Task: estimate the r2SCAN result for the double perovskite Sr2MgReO6 (001) surface (MgReO4 termination above Sr2O2 and, on the other side, Sr2O2 termination above MgReO4).
Answer: avg. surface energy γ_s 1.32 J m-2 and mean tensile surface stress τ (in-plane average) 1.6 N/m

Task: estimate the r2SCAN result for the (11-20) surface of Zr3Pt4 [R-3] (ending in Zr over Pt and, on the other side, ending in 2 Pt over Zr).
Answer: avg. surface energy γ_s 1.68 J m-2 and mean tensile surface stress τ (in-plane average) 1.7 N/m

Task: estimate the r2SCAN result for the CuMg7O8 (100) surface [P4/mmm, tetragonal] (Mg4O4 termination above CuMg3O4 and, on the other side, CuMg3O4 termination above Mg4O4).
Answer: avg. surface energy γ_s 1.02 J m-2 and mean tensile surface stress τ (in-plane average) 4.0 N/m

Q: What does r2SCAN give for the NdMnB4 (100) surface [Pbam, orthorhombic] (B (out of NdMnB) termination above B, NdMn (out of NdMnB) and B)?
A: The avg. surface energy γ_s is 2.52 J m-2 and the mean tensile surface stress τ (in-plane average) is 1.3 N/m.

Q: What does r2SCAN give for the MgZnSi2As4 (101) surface [I-4, tetragonal] (half a plane of As termination above Zn and, on the other side, half a plane of As termination above Mg)?
A: The avg. surface energy γ_s is 0.81 J m-2, the unoccupied surface-state position below the conduction band edge is 0.33 eV and the mean tensile surface stress τ (in-plane average) is 1.9 N/m.

Task: estimate the r2SCAN result for the Ce2IrIn8 (100) surface [P4/mmm, tetragonal] (Ce2IrIn3 termination above 5 In and, on the other side, 5 In termination above Ce2IrIn3).
Answer: avg. surface energy γ_s 0.96 J m-2 and mean tensile surface stress τ (in-plane average) 1.2 N/m

Q: What does r2SCAN give for the Bi3RhO7 (111) surface [C222_1, orthorhombic] (O termination above O and Rh and, on the other side, O termination above Bi and BiO)?
A: The avg. surface energy γ_s is 0.71 J m-2 and the mean tensile surface stress τ (in-plane average) is 0.3 N/m.

Q: What does r2SCAN give for the Nb5B6 (021) surface [Cmmm, orthorhombic] (Nb termination above Nb, Nb and B and, on the other side, Nb termination above Nb and B)?
A: The avg. surface energy γ_s is 4.01 J m-2 and the mean tensile surface stress τ (in-plane average) is 3.6 N/m.

Task: estimate the r2SCAN result for the SrMgZnGe2 (103) surface [I-4m2, tetragonal] (Mg termination above Ge and, on the other side, Zn termination above Ge).
Answer: avg. surface energy γ_s 0.56 J m-2 and mean tensile surface stress τ (in-plane average) 1.4 N/m

Task: estimate the r2SCAN result for the chromium aluminum carbide (01-12) surface [R3m, rhombohedral] (Cr termination above C, Cr and Al and, on the other side, Al termination above Cr).
Answer: avg. surface energy γ_s 1.86 J m-2 and mean tensile surface stress τ (in-plane average) 0.6 N/m

Q: What does r2SCAN give for the (101) surface of Ca2Pt4Ga3Al [P-4m2] (ending in half a plane of Ca over PtAl and, on the other side, ending in half a plane of Ca over PtGa)?
A: The avg. surface energy γ_s is 1.26 J m-2 and the mean tensile surface stress τ (in-plane average) is 1.3 N/m.

Task: estimate the r2SCAN result for the Cu2TiS4 (001) surface [Imma, orthorhombic] (2 S termination above 2 Cu and, on the other side, Cu termination above 2 S).
Answer: avg. surface energy γ_s 0.41 J m-2 and mean tensile surface stress τ (in-plane average) -0.1 N/m

Task: estimate the r2SCAN result for the TiFe4Sn (110) surface [F-43m, cubic] (TiFe2Sn termination above 2 Fe and, on the other side, 2 Fe termination above TiFe2Sn).
Answer: avg. surface energy γ_s 2.00 J m-2 and mean tensile surface stress τ (in-plane average) 1.0 N/m

Task: estimate the r2SCAN result for the Sr2Cu2CoO2Se2 (101) surface [I4/mmm, tetragonal] (half a plane of Sr termination above O and, on the other side, half a plane of Sr termination above Cu).
Answer: avg. surface energy γ_s 0.86 J m-2, offset of occupied surface levels above the VB edge 0.35 eV, unoccupied surface-state position below the conduction band edge 0.15 eV and mean tensile surface stress τ (in-plane average) 0.5 N/m

Task: estimate the r2SCAN result for the (100) surface of Y4GeSi3 [Pmm2] (ending in Y2GeSi over Y2Si2 and, on the other side, ending in Y2Si2 over Y2GeSi).
Answer: avg. surface energy γ_s 1.18 J m-2 and mean tensile surface stress τ (in-plane average) 2.2 N/m

Q: What does r2SCAN give for the SrAu2Sn2 (001) surface [P4/nmm, tetragonal] (Sr termination above Sn and, on the other side, Au termination above 2 Sn)?
A: The avg. surface energy γ_s is 0.87 J m-2 and the mean tensile surface stress τ (in-plane average) is -0.3 N/m.